Calculated properties

Formula	Symmetry	Method	Result	experimental value
Cs4CuAgAs2	C2/m, no. 12	r2SCAN+rVV10	energy above hull 2 meV/atom; cohesive energy 2.54 eV/atom; density 5.11 g/cm³	-
CePuH2Br4	P-6m2, no. 187	r2SCAN+rVV10	energy above hull 2 meV/atom; cohesive energy 3.97 eV/atom; density 6.11 g/cm³	-
NaNbO(SeO3)2	Cmc21	r2SCAN+rVV10	energy above hull 0.0 meV/atom; cohesive energy 4.75 eV/atom; density 4.25 g/cm³	-
RbHg2InS4	I222	r2SCAN+rVV10	energy above hull 14 meV/atom; cohesive energy 2.85 eV/atom; density 5.45 g/cm³; formation energy with spin-orbit coupling -0.702 eV/atom	-
Cs2SrCaSb2	P-4m2, no. 115	r2SCAN+rVV10	energy above hull 10 meV/atom; cohesive energy 2.89 eV/atom; density 3.93 g/cm³; formation energy with spin-orbit coupling -1.008 eV/atom	-
KMgHBr2	P4/mmm, no. 123	r²SCAN	energy above hull 61 meV/atom; cohesive energy 2.85 eV/atom; density 3.20 g/cm³	-
Rb3NpPu2S6	C2/m	r2SCAN+rVV10	energy above hull 0.0 meV/atom; cohesive energy 4.72 eV/atom; density 5.71 g/cm³; formation energy with spin-orbit coupling -1.921 eV/atom	-
Li2Be2S3	C2/c, no. 15	r²SCAN	energy above hull 52 meV/atom; cohesive energy 4.10 eV/atom; density 2.06 g/cm³	-
C10H8F6N8O	Cc, no. 9	r2SCAN+rVV10	energy above hull 219 meV/atom; cohesive energy 4.84 eV/atom; density 1.88 g/cm³	-
MoO3 (molybdenum(VI) oxide)	Pna21, no. 33	r²SCAN	energy above hull 0.0 meV/atom; cohesive energy 5.61 eV/atom; density 4.41 g/cm³	MoO3 (orthorhombic, Pnma): cohesive energy = 2136 kJ/mol (atomization energy at 0 K), density = 4.692 g/cm³
rhombohedral boron monosulfide	-	r2SCAN+rVV10	energy above hull 0.0 meV/atom; cohesive energy 5.18 eV/atom; density 2.59 g/cm³	-
KMnO2	P21/m, no. 11	r2SCAN+U	energy above hull 0.0 meV/atom; density 3.53 g/cm³	-
Rb2NaNbS4	P-1	r2SCAN+rVV10	energy above hull 0.0 meV/atom; cohesive energy 4.16 eV/atom; density 2.93 g/cm³	-
Cs2NaRhCl6	Fm-3m, no. 225	r2SCAN+rVV10	energy above hull 0.0 meV/atom; cohesive energy 3.44 eV/atom; density 3.79 g/cm³	-
BaZnCl4	Pnna	r2SCAN+rVV10	energy above hull 0.0 meV/atom; cohesive energy 3.76 eV/atom; density 3.41 g/cm³	-
Cs2PuB2O7	C2/c, no. 15	r²SCAN	energy above hull 0.0 meV/atom; cohesive energy 5.67 eV/atom; density 5.13 g/cm³; formation energy with spin-orbit coupling -2.625 eV/atom	-